First-principles data

optB88-vdW gives MnFeGe (Pmmn) (+2.4% biaxial strain in the (001) plane) a magnetization M of 1.61 μ_B/atom.
r2SCAN+SOC gives electrons in Sr2CaTeO6 (P21/c) a maximum S²σ/τ at 300 K for abs(S) ≥ 100 μV/K of 2.9 ×10¹⁰ W/(m K² s) and a maximum S²σ/τ at 600 K for abs(S) ≥ 100 μV/K of 8.1 ×10¹⁰ W/(m K² s).
r2SCAN gives Pb4CaTe5 (C2/m) an electronic contribution to the dielectric constant from r2SCAN of 16.34.
r2SCAN+rVV10 with HSE06 band edges predicts that a hafnium vacancy (VHf) in HfI4 (C2/c) (in the growth environment that most promotes this defect) has an E_f(q = -4, EF = E_VBM) of 14.35 eV.
LDA predicts that SrCaTe4 (P4/nbm) has an E_form of -1.13 eV per atom.
r2SCAN+rVV10 predicts that Bi2Na5K (P3m1) has a nearest-neighbour bond length d(Na–Bi) of 3.16 angstrom, a first-neighbor distance r(Na–Na) of 3.28 angstrom and a nearest-neighbour bond length d(K–Na) of 3.37 angstrom.
r2SCAN shifted to the HSE06 gap gives Ge3N4 (I-43d) an E_onset (direct absorption, α = 10/μm) of 5.22 eV, a direct contribution to the absorption coefficient at 589 nm of 0.00 per μm and a limiting efficiency of a 0.5-micrometre-thick solar cell based on the direct absorption spectrum of 1.3 %.
r2SCAN gives 57Fe Mössbauer spectroscopy of filled skutterudite Fe4ThP12 a δ(Fe) relative to α-Fe of 0.01 mm/s, a ΔEQ(Fe) of 0.15 mm/s, an electric field gradient (EFG) Vzz at iron nuclei of 0.91 ×10²¹ V/m² and an EFG asymmetry parameter η at the Fe site of 0.00.
HSE06 gives Tm on Zn's site in MgZnO2 (Pmc21) (remark: further charges may be stable; 4f levels left out) a (1+/0) CTL above the VBM of 3.77 eV and a (1+/0) CTL below the CBM of 0.08 eV.
r2SCAN predicts that AgRb2BrF8 (Immm) has a distance to the convex hull of 2 meV per atom, a cohesive energy Ec of 2.89 eV per atom and a ρ of 4.25 g/cm3.
HSE06+SOC predicts that p-type carriers in Mg4Se3S (R3m) has a thermopower S with 1e+18 carriers/cm³ at 600 K of 630 uV/K, a thermopower S with 1e+19 carriers/cm³ at 600 K of 434 uV/K, a thermopower S with 1e+20 carriers/cm³ at 600 K of 251 uV/K and a thermopower S with 1e+21 carriers/cm³ at 600 K of 127 uV/K.
DD-r2SCANH with spin-orbit coupling gives zincblende GeSi a calculated E_gap of 1.02 eV. Measurements on Si0.5Ge0.5 (alloy, amorphous) find an optical gap of 1.43 eV (film, hydrogenated a-Si,Ge:H, about 50 at.% Ge, magnetron sputtered, Tauc plot).